Calculated properties

Q: What does DFT-LDA give for MgGeO3 [P21/m]?
A: The volume of the conventional unit cell is 116.3 Å³, the number of formula units Z is 2 and the volume per atom is 11.63 Å³.

Q: What does r2SCAN+rVV10 give for La₄O [Pm3̄m, cubic]?
A: The volume of the conventional unit cell is 138.0 Å³ and the number of atoms in the cell is 5.

Q: What does r2SCAN+U give for NaGd₂WO₆ [C2/m, monoclinic]?
A: The volume of the conventional unit cell (20 atoms) is 265.8 Å³.

Q: What does r2SCAN+rVV10 give for Ta₂Se [P4/nmm, tetragonal]?
A: The volume of the conventional unit cell is 113.2 Å³ and the number of formula units Z is 2.

Task: estimate the TM result for Si₃C [P3̄m1, trigonal].
Answer: volume of the conventional unit cell 114.0 Å³ and number of atoms in the cell 8

Task: estimate the r2SCAN meta-GGA result for Co₆AlGe [P4/mmm, tetragonal].
Answer: volume of the conventional unit cell (Z = 1) 90.24 Å³

Task: estimate the r2SCAN meta-GGA result for HoNiAl₄ [Cmcm, orthorhombic].
Answer: volume of the conventional unit cell (24 atoms) 404.6 Å³ and volume per atom 16.86 Å³

Task: estimate the r2SCAN+rVV10 result for La₃ZnGaS₇ [P6₃, hexagonal].
Answer: volume of the conventional unit cell (Z = 2) 551.0 Å³

Task: estimate the GGA-PBEsol result for Al₂ZrO₅ [Cmcm, orthorhombic].
Answer: volume of the conventional unit cell (Z = 4) 356.0 Å³ and volume per atom 11.12 Å³

Q: What does r2SCAN+rVV10 give for Ba₂CaPbSe₄ [P2/m, monoclinic]?
A: The volume of the conventional unit cell (Z = 1) is 252.8 Å³.

Q: What does MACE-MPA-0 (machine-learned potential) give for LaNiRuGe2 [I-4m2]?
A: The volume of the conventional unit cell (Z = 2) is 183.3 Å³.

Q: What does rev-vdW-DF2 give for spinel CoCr2O4 [Fd-3m]?
A: The volume of the conventional unit cell is 569.5 Å³ and the number of atoms in the cell is 56.

Q: What does GGA-PBEsol give for Hf₃SnO₈ [P2, monoclinic]?
A: The volume of the conventional unit cell (12 atoms) is 144.1 Å³.

Q: What does HSE06 hybrid DFT give for MgAl₂O₄ spinel [Fd3̄m, cubic]?
A: The volume of the conventional unit cell (56 atoms) is 527.0 Å³ and the volume per atom is 9.410 Å³.

Task: estimate the GGA-PBEsol result for Nb₂GaC [R3m, rhombohedral].
Answer: volume of the conventional unit cell (hexagonal axes, 12 atoms) 169.7 Å³

Q: What does r2SCAN meta-GGA give for La₂PdZn₄Ga₃ [P4̄m2, tetragonal]?
A: The volume of the conventional unit cell (10 atoms) is 194.6 Å³.